First-principles data

* gadolinium manganite in Pnma: vdW-DF-cx magnetic moment per formula unit 3.0 μB
* NaVCl₃ in P6₃22: GGA-PBE total magnetic moment 0.00 μB per formula unit
* Ni₆GaSi in P4/mmm: r²SCAN net magnetic moment 1.27 μB per formula unit
* Mg₂Al₂Se₅ in P3̄m1: r2SCAN+rVV10 magnetic moment 0.00 μB per formula unit
* MnFe₇ in Cmmm: GGA-PBEsol (remark: another spin order may be lower) net moment per formula unit 15.54 μB
* FeSi₁₆H₁₂ in P1̄: r²SCAN total spin moment 0.00 μB/formula unit
* Ag6BiO8(CO3) in Cc: r2SCAN+rVV10 magnetic moment 0.46 μB/formula unit
* Co₂Ni₂Cu in R3m: GGA-PBEsol total magnetic moment per formula unit 4.21 μ_B